Computed values

formula & symmetry & system & theory & remark & result \\
\hline
SrHfF6 & No. 225 & input cell with Fm-3m symmetry & PBEsol & - & static relative permittivity 5.3 \\
Na2HgTe2 & I4/mmm & - & PBEsol & - & ΔEf -0.53 eV/atom \\
C3H3N7S3 & No. 2 & - & HSE06+D3(BJ) & doubtful & effective mass of electrons 1.44 m0 \\
scottyite (BaCu2Si2O7) & - & - & r2SCAN & - & energy separation to the next valence band of the same spin 0.00 eV \\
Ti3Pt3Ge2Si & Imm2 & - & MACE-MPA-0 (machine-learned potential) & - & cell volume per atom 17.7 Å3/atom \\
Rh & Fm-3m & dilute Zr solute & r2SCAN & it replaces Rh & enthalpy of solution from the pure element -2.35 eV; dissolution energy at saturation 0.61 eV; volume change 6.2 Å³ per solute atom; strongest solute–vacancy binding energy among neighboring sites 0.06 eV \\
Li2MgSiO4 & P21/c & - & r2SCAN & - & band-gap shift per unit pressure 65.5 meV/GPa; calculated derivative of the band gap with respect to ln V -5.96 eV; calculated volume deformation potential of the minimum direct band gap -5.96 eV; inverse volume compressibility 91.0 GPa \\
NbMnRuIr & F-43m & -0.5% biaxial strain in the (111) plane & PET-OMat-S (machine-learned potential) & without LO-TO splitting & highest-frequency Γ mode without LO–TO splitting 220 1/cm \\